Simulation summary

Within r2SCAN meta-GGA, a (001) slab of DyFe2Al2B (space group P4/mmm, #123) is found to have a r2SCAN E_ads(CH4, molecular) of -0.28 eV.